{"compound": "Ti₂FeAl₃ (101̄0) surface", "space_group": "P6₃/mmc", "system": "13.1 Å slab", "method": "DFT (PBEsol)", "electronic DOS in a window of about ±0.2 eV centered on the Fermi energy [states/eV per atom]": 1.078, "spin polarisation near the Fermi level [%]": 4.97, "largest local magnetic moment (spin contribution) [μ_B]": 0.327}
{"compound": "MgCdPt2In2", "space_group": "P-4m2", "system": "+2% biaxial strain in the (001) plane", "method": "hybrid DFT (HSE06)", "electronic DOS in a window of about ±0.2 eV centered on the Fermi energy [states/eV per atom]": 0.381, "mean in-plane stress σ∥ (positive = tensile) [GPa]": 1.821}
{"compound": "Ir₄Al₅", "space_group": "P1̄", "system": "in the Ag₄Al₅ lattice", "method": "DFT (r2SCAN)", "electronic DOS in a window of about ±0.2 eV centered on the Fermi energy [states/eV per atom]": 0.670}
{"compound": "TiHf₂CN₂", "space_group": "I4mm", "system": "in the TiNb₂CN₂ lattice", "method": "DFT (PBEsol)", "electronic DOS in a window of about ±0.2 eV centered on the Fermi energy [states/eV per atom]": 0.289, "orientationally averaged unscreened plasma frequency [eV]": 6.337, "basal-plane Drude plasma energy ħω_p [eV]": 6.775, "Drude plasma frequency for light polarized along c [eV]": 5.354, "(ρλ)_avg over directions [10⁻¹⁶ Ω m²]": 9.344, "basal-plane ρλ [10⁻¹⁶ Ω m²]": 8.323}
{"compound": "FeAu₂Sb", "space_group": "I4/mmm", "method": "TM", "remark": "not the ground state", "electronic DOS in a window of about ±0.2 eV centered on the Fermi energy [states/eV per atom]": 0.657, "mean Fermi speed [10⁵ m/s]": 4.899, "spin polarisation near the Fermi level [%]": -39.23, "largest local magnetic moment (spin contribution) [μ_B]": 2.746}
{"compound": "Ta₂CrZn", "space_group": "P4/mmm", "method": "hybrid DFT (HSE06)", "electronic DOS in a window of about ±0.2 eV centered on the Fermi energy [states/eV per atom]": 0.225, "mean Fermi speed [10⁵ m/s]": 3.442, "Hill-averaged shear modulus GH [GPa]": 90.42, "polycrystalline Young's modulus (Hill) [GPa]": 235.1, "second-order elastic constant C11 [GPa]": 346.9, "second-order elastic constant C12 [GPa]": 126.3}
{"compound": "manganese ditelluride", "space_group": "R3̄m", "method": "DFT (LDA)", "electronic DOS in a window of about ±0.2 eV centered on the Fermi energy [states/eV per atom]": 0.705, "spin polarisation near the Fermi level [%]": -1.51, "largest local magnetic moment (spin contribution) [μ_B]": 3.079, "lab value": "MnTe2 (cubic, Pa-3): ordered moment = 5 μB (for Mn, 4.2 K)"}
{"compound": "BaCaZn", "space_group": "P4/mmm", "method": "DFT (LDA)", "electronic DOS in a window of about ±0.2 eV centered on the Fermi energy [states/eV per atom]": 0.802}
{"compound": "Hf₂Co₆C", "space_group": "Fm3̄m", "system": "ferromagnetic order", "method": "HLE17", "electronic DOS in a window of about ±0.2 eV centered on the Fermi energy [states/eV per atom]": 0.459, "spin polarisation near the Fermi level [%]": -74.47, "largest local magnetic moment (spin contribution) [μ_B]": 0.457}
{"compound": "Cr₆InP", "space_group": "Pm3̄", "system": "in the Cr₆AlP lattice", "method": "DFT (PBEsol)", "electronic DOS in a window of about ±0.2 eV centered on the Fermi energy [states/eV per atom]": 0.709, "Hill-averaged shear modulus GH [GPa]": 139.4, "polycrystalline Young's modulus (Hill) [GPa]": 363.1, "second-order elastic constant C11 [GPa]": 518.6, "second-order elastic constant C12 [GPa]": 201.0, "second-order elastic constant C44 [GPa]": 127.7}
{"compound": "BaCdPt₂Al", "space_group": "I4̄m2", "method": "hybrid DFT (HSE06)", "electronic DOS in a window of about ±0.2 eV centered on the Fermi energy [states/eV per atom]": 0.379}
{"compound": "SrYAu₂Zn₂", "space_group": "P3̄m1", "method": "HSEsol", "electronic DOS in a window of about ±0.2 eV centered on the Fermi energy [states/eV per atom]": 0.539}
{"compound": "ScBC", "space_group": "P63/mmc", "method": "TASK", "electronic DOS in a window of about ±0.2 eV centered on the Fermi energy [states/eV per atom]": 0.114}
{"compound": "V3S4", "space_group": "C2/m", "system": "(110) surface, 15.3 Å film", "method": "DFT (PBEsol)", "remark": "not the ground state", "electronic DOS in a window of about ±0.2 eV centered on the Fermi energy [states/eV per atom]": 0.622, "spin polarisation near the Fermi level [%]": 18.76, "largest local magnetic moment (spin contribution) [μ_B]": 1.336}
{"compound": "Ti₂SSeTe₂", "space_group": "P3m1", "system": "under biaxial strain of -1.2% in the (0001) plane", "method": "r²SCAN+rVV10", "electronic DOS in a window of about ±0.2 eV centered on the Fermi energy [states/eV per atom]": 0.403, "strain energy [meV atom⁻¹]": 2.533, "mean in-plane stress σ∥ (positive = tensile) [GPa]": -1.464}
{"compound": "rock-salt ZrN", "space_group": "Fm-3m", "system": "(110) surface, 9.7 Å film", "method": "hybrid DFT (HSE06)", "electronic DOS in a window of about ±0.2 eV centered on the Fermi energy [states/eV per atom]": 0.312}
{"compound": "Pt₈Al", "space_group": "I4/mmm", "method": "SCAN", "electronic DOS in a window of about ±0.2 eV centered on the Fermi energy [states/eV per atom]": 0.835}
{"compound": "La₃Ni₃Ge₂ (010) surface", "space_group": "Cmcm", "system": "10.3 Å slab", "method": "HISS", "electronic DOS in a window of about ±0.2 eV centered on the Fermi energy [states/eV per atom]": 0.503}
{"compound": "Ti₂Ru₃Ni₂Al₃", "space_group": "P4mm", "method": "hybrid DFT (HSE06)", "electronic DOS in a window of about ±0.2 eV centered on the Fermi energy [states/eV per atom]": 0.172}
{"compound": "HfV₃Pb₂C₂", "space_group": "P3m1", "method": "MS1", "electronic DOS in a window of about ±0.2 eV centered on the Fermi energy [states/eV per atom]": 0.513}
{"compound": "TaPt₂Pd", "space_group": "Pmmn", "method": "OFR2", "electronic DOS in a window of about ±0.2 eV centered on the Fermi energy [states/eV per atom]": 0.431}
{"compound": "TiHfTaSe₆", "space_group": "P3m1", "method": "r²SCAN+rVV10", "electronic DOS in a window of about ±0.2 eV centered on the Fermi energy [states/eV per atom]": 0.345}
{"compound": "WIr2Al8", "space_group": "Immm", "system": "(001) surface, 16.5 Å film", "method": "DFT (PBEsol)", "electronic DOS in a window of about ±0.2 eV centered on the Fermi energy [states/eV per atom]": 0.371}
{"compound": "Zr₄WC₄", "space_group": "I4/m", "method": "LDA (VWN)", "electronic DOS in a window of about ±0.2 eV centered on the Fermi energy [states/eV per atom]": 0.417}
{"compound": "1T-niobium disulfide", "system": "+2.4% strain along [11̄00], no Poisson relaxation", "method": "OFR2", "electronic DOS in a window of about ±0.2 eV centered on the Fermi energy [states/eV per atom]": 0.660, "mean Fermi speed [10⁵ m/s]": 4.170}
{"compound": "hafnium diantimonide", "space_group": "I4/mcm", "method": "DFT (LDA)", "electronic DOS in a window of about ±0.2 eV centered on the Fermi energy [states/eV per atom]": 0.245}
{"compound": "IrPdSi", "space_group": "P4/nmm", "system": "in the IrNiSi lattice", "method": "DFT (r2SCAN)", "electronic DOS in a window of about ±0.2 eV centered on the Fermi energy [states/eV per atom]": 0.549}
{"compound": "γ-TiCu", "space_group": "P4/nmm", "system": "under +1.5% shear between [001] and [100]", "method": "hybrid DFT (HSE06)", "electronic DOS in a window of about ±0.2 eV centered on the Fermi energy [states/eV per atom]": 0.436, "mean Fermi speed [10⁵ m/s]": 4.743, "strain energy [meV atom⁻¹]": 0.907, "shear stress component [GPa]": 1.241}
{"compound": "Sc₂ZrIn", "space_group": "P4/mmm", "system": "under biaxial strain of -1% in the (001) plane", "method": "DFT (LDA)", "electronic DOS in a window of about ±0.2 eV centered on the Fermi energy [states/eV per atom]": 0.987, "mean Fermi speed [10⁵ m/s]": 2.625, "strain energy [meV atom⁻¹]": 1.033, "mean in-plane stress σ∥ (positive = tensile) [GPa]": -0.664}
{"compound": "MgFe₄Sn₆ (100) surface", "space_group": "I4̄2m", "system": "9.8 Å slab", "method": "BEEF-vdW", "electronic DOS in a window of about ±0.2 eV centered on the Fermi energy [states/eV per atom]": 0.757, "largest local magnetic moment (spin contribution) [μ_B]": 2.577}
{"compound": "La₂NAs", "space_group": "P4/mmm", "method": "DFT (PBEsol)", "electronic DOS in a window of about ±0.2 eV centered on the Fermi energy [states/eV per atom]": 0.168, "mean Fermi speed [10⁵ m/s]": 2.667, "Hill-averaged shear modulus GH [GPa]": 53.31, "polycrystalline Young's modulus (Hill) [GPa]": 133.0, "second-order elastic constant C11 [GPa]": 155.6, "second-order elastic constant C12 [GPa]": 69.62}
{"compound": "PdSn2", "space_group": "Fm-3m", "method": "MS-B86bl", "electronic DOS in a window of about ±0.2 eV centered on the Fermi energy [states/eV per atom]": 0.372, "mean Fermi speed [10⁵ m/s]": 9.813}